Ba<sub>3</sub>Fe<sub>2</sub>O<sub>9</sub>W (P-3m1) | r2SCAN+U | nearest-neighbour bond length d(W–O): 1.93 angstrom | nearest-neighbour bond length d(Fe–O): 1.95 angstrom | nearest-neighbour bond length d(Ba–O): 2.83 angstrom
trimanganese tellurate (Mn<sub>3</sub>TeO<sub>6</sub>) (R-3) | r2SCAN+U | nearest-neighbour bond length d(Te–O): 1.93 angstrom | nearest-neighbour bond length d(Mn–O): 2.11 angstrom
NbRh<sub>5</sub>Y<sub>2</sub>Zn<sub>2</sub> (P4/mbm) | DFT-r2SCAN | nearest-neighbour bond length d(Rh–Zn): 2.46 angstrom | nearest-neighbour bond length d(Nb–Rh): 2.69 angstrom | nearest-neighbour bond length d(Y–Zn): 2.81 angstrom
FeMo<sub>2</sub>O<sub>8</sub>Pb (C2/m) | r2SCAN+U | nearest-neighbour bond length d(Mo–O): 1.73 angstrom | nearest-neighbour bond length d(Fe–O): 2.09 angstrom | nearest-neighbour bond length d(Pb–O): 2.60 angstrom
ordered HfIn<sub>0.5</sub>Al<sub>0.5</sub> (P4/mmm) | DFT-r2SCAN | nearest-neighbour bond length d(Hf–Al): 2.93 angstrom | smallest indium–indium separation d<sub>min</sub>: 3.03 angstrom
B<sub>2</sub>Ir<sub>5</sub>Sc<sub>2</sub>Ta (P4/mbm) | DFT-r2SCAN | nearest-neighbour bond length d(Ir–B): 2.25 angstrom | nearest-neighbour bond length d(Ta–Ir): 2.68 angstrom | nearest-neighbour bond length d(Sc–B): 2.70 angstrom
Bi<sub>4</sub>NiPa<sub>2</sub> (P-4m2) | r2SCAN+rVV10 | nearest-neighbour bond length d(Ni–Bi): 2.63 angstrom | nearest-neighbour bond length d(Pa–Ni): 3.02 angstrom | smallest bismuth–bismuth separation d<sub>min</sub>: 3.18 angstrom
CeCu4Hg (F-43m) | DFT-r2SCAN | smallest copper–copper separation d<sub>min</sub>: 2.53 angstrom | nearest-neighbour bond length d(Cu–Hg): 2.99 angstrom | nearest-neighbour bond length d(Ce–Cu): 3.00 angstrom
ordered PuI<sub>0.5</sub>Cl<sub>1.5</sub> (C2/m) | r2SCAN+rVV10 | nearest-neighbour bond length d(Pu–Cl): 2.80 angstrom | nearest-neighbour bond length d(Pu–I): 3.19 angstrom
CaK<sub>2</sub>MgP<sub>2</sub> (Ibam) | r2SCAN+rVV10 | nearest-neighbour bond length d(Mg–P): 2.66 angstrom | nearest-neighbour bond length d(Ca–P): 2.83 angstrom | nearest-neighbour bond length d(K–P): 3.29 angstrom
Ga<sub>4</sub>In<sub>4</sub>Mg (I4/mmm) | DFT-r2SCAN | smallest gallium–gallium separation d<sub>min</sub>: 2.89 angstrom | nearest-neighbour bond length d(In–Ga): 3.08 angstrom | nearest-neighbour bond length d(Mg–In): 3.18 angstrom
BiFeO<sub>6</sub>RaSr (F-43m) | r2SCAN+U | nearest-neighbour bond length d(Fe–O): 2.02 angstrom | nearest-neighbour bond length d(Bi–O): 2.11 angstrom | nearest-neighbour bond length d(Ra–O): 2.92 angstrom | nearest-neighbour bond length d(Sr–O): 2.92 angstrom
Pt<sub>6</sub>VZr (P4/mmm) | DFT-r2SCAN | smallest platinum–platinum separation d<sub>min</sub>: 2.77 angstrom | nearest-neighbour bond length d(V–Pt): 2.77 angstrom | nearest-neighbour bond length d(Zr–Pt): 2.81 angstrom
CuNi<sub>12</sub>Sn<sub>3</sub> (P4/mmm) | DFT-r2SCAN | nearest-neighbour bond length d(Ni–Cu): 2.46 angstrom | smallest nickel–nickel separation d<sub>min</sub>: 2.46 angstrom | nearest-neighbour bond length d(Ni–Sn): 2.59 angstrom
AuS<sub>2</sub>Se<sub>3</sub>Y<sub>6</sub> (C2/m) | DFT-r2SCAN | nearest-neighbour bond length d(Y–S): 2.80 angstrom | nearest-neighbour bond length d(Y–Au): 2.83 angstrom | nearest-neighbour bond length d(Y–Se): 2.89 angstrom
C6H5FN2O (P21/c) | r2SCAN+rVV10 | nearest-neighbour bond length d(H–O): 1.00 angstrom | nearest-neighbour bond length d(C–H): 1.08 angstrom | nearest-neighbour bond length d(C–N): 1.28 angstrom | nearest-neighbour bond length d(C–F): 1.35 angstrom